Calculated properties

crystal & space group & theory & result \\
\hline
Na2AlBO4 & I-4 & DFT (PBEsol) & unit-cell volume (Z = 2) 166.2 Å³ \\
Li2Lu2Pd2SnSi & R3m & DFT (PBEsol) & unit-cell volume (hexagonal axes) 399.6 Å³; number of formula units Z 3 \\
In2AlGaO6 & R3 & DFT (PBE) & unit-cell volume (hexagonal axes, 30 atoms) 331.2 Å³ \\
Cu2ZnGeS2Te2 & P1 & DFT (r2SCAN) & unit-cell volume 180.2 Å³; number of atoms in the cell 8 \\
CaTiPb2O6 & F-43m & DFT (PBEsol) & unit-cell volume (40 atoms) 529.4 Å³ \\
Ga3AlBSb5 & R3m & DFT-LDA & unit-cell volume (hexagonal axes, 30 atoms) 775.0 Å³; volume per atom 25.83 Å³ \\
FeRu4Al3 & P4/mmm & DFT (r2SCAN) & unit-cell volume (8 atoms) 105.0 Å³ \\
KCdP & P4/nmm & DFT (r2SCAN) & unit-cell volume (6 atoms) 154.9 Å³; volume per atom 25.81 Å³ \\
K3Li2ScF9 & P-3m1 & DFT (r2SCAN) & unit-cell volume (15 atoms) 196.6 Å³; volume per atom 13.11 Å³ \\
Ba4GaSbO8 & Cmmm & DFT (r2SCAN) & unit-cell volume (28 atoms) 442.4 Å³; volume per atom 15.80 Å³ \\
Ir5Si3 & Pbam & DFT (r2SCAN) & unit-cell volume (16 atoms) 219.4 Å³ \\
BaCuAlSi2 & I-4m2 & hybrid DFT (HSE06) & unit-cell volume (Z = 2) 198.5 Å³ \\
BaCuInSi2 & I-4m2 & PET-OMat-S (machine-learned potential) & unit-cell volume 220.7 Å³; number of atoms in the cell 10; volume per atom 22.07 Å³ \\
W3Ni & Pm-3m & TPSS & unit-cell volume (Z = 1) 58.68 Å³ \\
CuN3 & I41/a & optB88-vdW & unit-cell volume (32 atoms) 413.4 Å³; volume per atom 12.92 Å³ \\
CaZr(BO3)2 & R-3 & DFT (r2SCAN) & unit-cell volume (hexagonal axes) 340.5 Å³; number of atoms in the cell 30; volume per atom 11.35 Å³ \\
PtAg2 & P-3m1 & OFR2 & unit-cell volume 47.91 Å³; number of formula units Z 1 \\
Rb2MnBr4 & I4/mmm & r2SCAN+U+rVV10 & unit-cell volume 474.9 Å³; number of formula units Z 2 \\
ZrSi2N4 & I-42d & DFT (PBE) & unit-cell volume 300.4 Å³; number of atoms in the cell 28 \\
SrCo4In6 & Fmm2 & DFT (r2SCAN) & unit-cell volume (Z = 4) 904.2 Å³ \\
Na4IrSbO6 & C2 & DFT (r2SCAN) & unit-cell volume 275.0 Å³; number of atoms in the cell 24; volume per atom 11.46 Å³ \\
AgNiSn2 & P-3m1 & vdW-DF & unit-cell volume 88.30 Å³; number of formula units Z 1 \\
MoTi2Al3 & Pm & DFT (PBEsol) & unit-cell volume 92.34 Å³; number of formula units Z 1 \\
Sc3RhCo2 & P4/mmm & DFT (r2SCAN) & unit-cell volume 95.03 Å³; number of formula units Z 1 \\